{"formula": "tetragonal H7Rb3Yb2", "sg": "I4/mmm, No. 139", "xc": "DFT-PBE", "density [g/cm³]": 4.18, "energy above competing phases [meV/atom]": 64, "cohesive energy [eV/atom]": 2.11}
{"formula": "ThCo3Cu2", "sg": "P6/mmm", "case": "double counting: following, kelvin: 600", "xc": "PBEsol+DMFT at 600 K", "magnetic ions' share of the states at the poorer edge of the gap by DMFT, taken as 0 if there is no gap or a wide band sets it [%]": 0.0}
{"formula": "Li2AlSi3", "sg": "P-4m2", "xc": "r2SCAN, for the best-conducting or the mean polarisation", "energy of the lowest plasmon for the best-conducting or the mean polarisation [eV]": 15.69}
{"formula": "ThSiP4", "sg": "P21", "xc": "DFT-r2SCAN", "magnetic moment [μB per atom]": 0.00}
{"formula": "tetragonal LuO8V2Y", "sg": "I-4m2, No. 119", "xc": "DFT-PBEsol", "shear modulus (Hill average) [GPa]": 52.74, "Young's modulus (Hill average) [GPa]": 140.8, "highest zone-centre vibration of the computed cell [cm⁻¹]": 904.6, "energy of mixing from LuVO4 and YVO4 in the I41/amd structure [meV/atom]": 1.254, "Poisson's ratio (Hill average)": 0.335, "longitudinal speed of sound in a polycrystal [km/s]": 6.346}
{"formula": "rhombohedral KLaS2", "sg": "R-3m, No. 166", "case": "+3% equibiaxial strain in (0001)", "xc": "DFT (LDA)", "lowest optical phonon at the zone centre (negative if imaginary) [cm⁻¹]": 99.97}
{"formula": "orthorhombic CClLa2N3", "sg": "Cmmm, No. 65", "xc": "DFT-HSE06", "theoretical band gap [eV]": 2.74}
{"formula": "AsGa", "case": "+2.4% uniaxial deformation along [110], cell otherwise fixed", "xc": "DFT-PBEsol", "lowest optical phonon at the zone centre (negative if imaginary) [cm⁻¹]": 251.7}
{"formula": "PdTl2", "sg": "I4/mcm", "xc": "r2SCAN, for the best-conducting or the mean polarisation", "energy of the lowest plasmon for the best-conducting or the mean polarisation [eV]": 11.13}
{"formula": "LaCoSc4I8", "sg": "P4/m", "xc": "r2SCAN+U+rVV10", "theoretical least direct gap [eV]": 0.31}
{"formula": "scheelite-type BaO4W", "case": "temperature: 300", "xc": "Boltzmann equation in PET-MAD, on a structure that the potential relaxed and DFT didn't", "mean lattice thermal conductivity at 300 K by the Boltzmann equation in a learned potential [W/(m K)]": 2.43, "lattice thermal conductivity in its best direction at 300 K by the Boltzmann equation in a learned potential [W/(m K)]": 2.66, "lattice thermal conductivity in its worst direction at 300 K by the Boltzmann equation in a learned potential [W/(m K)]": 1.97, "ratio of the best direction's lattice thermal conductivity to the worst's at 300 K by the Boltzmann equation in a learned potential": 1.35, "mean lattice thermal conductivity with one isotope of each element at 300 K by the Boltzmann equation in a learned potential [W/(m K)]": 2.44, "mean width of the phonons, as a share of their frequency, at 300 K by the Boltzmann equation in a learned potential [%]": 2.7, "lab value": "thermal conductivity = 3 W/(m K) (tetragonal)"}
{"formula": "GeCrTe3", "sg": "R-3", "case": "-1% biaxial strain in the (0001) plane", "xc": "SevenNet-l3i5+D3(BJ) (machine-learned potential)", "energy relative to the unstrained cell [meV/atom]": 1.373, "mean in-plane stress, positive in tension [GPa]": -0.830}
{"formula": "Li3NbS4", "sg": "P-43m", "xc": "DFT-HSE06", "theoretical band gap [eV]": 3.28}
{"formula": "cubic In2Mn2O7", "sg": "Fd-3m, No. 227", "case": "neutral V_O center (2-fold site), 44-atom simulation cell", "xc": "DFT-PBE", "remark": "doubtful: the moment doesn't fit the electron count, so bands are partly filled on this k-mesh", "net spin moment of the cell [μB]": 25.89, "largest spin moment on one atom [μB]": 2.977}
{"formula": "hexagonal BrLi10N3", "sg": "P-6m2, No. 187", "xc": "DFT-r2SCAN", "density [g/cm³]": 1.76, "energy above competing phases [meV/atom]": -4, "cohesive energy [eV/atom]": 2.89}
{"formula": "Ruddlesden–Popper KLaO4Ti(100) slab", "case": "5.7 Å thin film", "xc": "DFT-r2SCAN", "surface electron affinity [eV]": 1.74}
{"formula": "Nb2BeGe", "sg": "P21/m", "xc": "anisotropic Eliashberg theory in r2SCAN", "superconducting temperature by anisotropic Eliashberg theory in r2SCAN [K]": 0.0}
{"formula": "orthorhombic Ce3Cl2Si", "sg": "Immm, No. 71", "xc": "DFT-r2SCAN", "size of the spin polarisation at Fermi level [%]": 0.0}
{"formula": "cubic IrLu2Rh", "sg": "Fm-3m, No. 225", "xc": "DFT (LDA)", "density [g/cm³]": 15.23, "states at Fermi level [per eV per atom]": 0.33}
{"formula": "Cs3CoFeO5", "sg": "Ama2", "xc": "r2SCAN+U", "density [g/cm³]": 4.52, "energy above competing phases [meV/atom]": 56}
{"formula": "rhombohedral Bi3InTe3", "sg": "R3m, No. 160", "case": "+3% equibiaxial strain in (0001)", "xc": "optB88-vdW", "energy relative to the unstrained cell [meV/atom]": 5.034, "mean in-plane stress, positive in tension [GPa]": 0.816}
{"formula": "monoclinic CoGe2NaO6", "sg": "C2/c, No. 15", "xc": "r2SCAN+rVV10", "density [g/cm³]": 5.03, "cohesive energy [eV/atom]": 4.87}
{"formula": "tetragonal LaOPZn", "sg": "P4/nmm, No. 129", "case": "+0.5% equibiaxial strain in (100)", "xc": "DFT-PBE", "theoretical smallest direct gap [eV]": 0.628, "lab value": "unstrained LaOPZn (P4/nmm): band gap = 1.5 eV (approximate)"}
{"formula": "B1 SrTe", "xc": "r2SCAN+rVV10", "density [g/cm³]": 4.83, "energy above competing phases [meV/atom]": -338, "cohesive energy [eV/atom]": 4.26, "lab value": "density = 4.83 g/cm³ (rock-salt), cohesive energy = 660 kJ/mol (heats of formation)"}